Simulation summary

TlAu3S2 (P-3m1) by HSEsol -> conventional cell volume 151.3 Å³, number of formula units Z 1
cubic Mg2Ge3O8 (#212) by r2SCAN+rVV10 -> conventional cell volume 556.9 Å³, number of atoms in the cell 52
tetragonal LiCuH2 (lithium copper hydride) (#123) by vdW-DF -> conventional cell volume (Z = 1) 34.47 Å³
monoclinic BaS2 (barium disulfide) (#15) by DFT (r2SCAN) -> conventional cell volume (12 atoms) 356.8 Å³
rocksalt niobium carbide by DFT-PBEsol -> conventional cell volume 87.71 Å³, number of atoms in the cell 8
trigonal NiAgCu4 intermetallic (#164) by SevenNet-l3i5 (machine-learned potential) -> conventional cell volume 77.28 Å³, number of atoms in the cell 6
monoclinic C4H6N6Se3 (#15) by r2SCAN+D3(BJ) -> conventional cell volume 947.2 Å³, number of atoms in the cell 76
rhombohedral SnS2 (tin disulfide) (#166) by r2SCAN+rVV10 -> conventional cell volume (hexagonal axes) 623.4 Å³, number of formula units Z 9
Ba2CuF6 (Cmce) by DFT (r2SCAN) -> conventional cell volume 540.0 Å³, number of atoms in the cell 36
orthorhombic Mn2FeNi9 intermetallic (#65) by DFT-PBEsol -> conventional cell volume (24 atoms) 257.8 Å³
monoclinic CuAgSn2Zn2Mn2Se8 (#5) by SevenNet-0 (machine-learned potential) -> conventional cell volume 845.5 Å³, number of atoms in the cell 32, volume per atom 26.42 Å³
LaGaB2O6 (R3) by DFT-PBE -> conventional cell volume (hexagonal axes, 30 atoms) 361.2 Å³